DFT results

formula  symmetry  functional  formation energy from the elements [eV atom⁻¹]
LaFe3Ge2  #194  DFT-r2SCAN  -0.38
SrCaAgF5  #71  DFT-r2SCAN  -3.45